DFT results

ordered Hf₀.₂₅Zr₀.₃₇₅Ti₀.₃₇₅N (space group P2/m); PBEsol; conventional cell volume 172.9 Å³; number of atoms in the cell 16
Ga₄CdP₄S (space group R3m); r2SCAN; volume of the conventional unit cell (hexagonal axes) 634.5 Å³; number of atoms in the cell 30
ZnSrOSe (space group R3m); rev-vdW-DF2; cell volume V (hexagonal axes) 250.7 Å³; number of atoms in the cell 12
CaAg₂Rb₃Cl₉ (space group P3̄m1); r2SCAN+rVV10; unit-cell volume 409.5 Å³; number of formula units Z 1; volume per atom 27.30 Å³
YPo (space group P6₃/mmc); PBEsol; unit cell volume 122.6 Å³; number of atoms in the cell 4
CaLaAg2Pb2 (space group P-3m1); r2SCAN; conventional cell volume 159.8 Å³; number of formula units Z 1; volume per atom 26.64 Å³
MgCr3Se4 (space group I4/mmm); r2SCAN; cell volume (Z = 2) 308.2 Å³
Ba2GaSbO6 (space group P4/mmm); optB88-vdW; unit cell volume (10 atoms) 137.1 Å³